First-principles data

PBE predicts that Cd5 S4 Se1 (R3m) has a conventional cell volume (hexagonal axes) of 802.0 Å³ and a number of formula units Z of 3.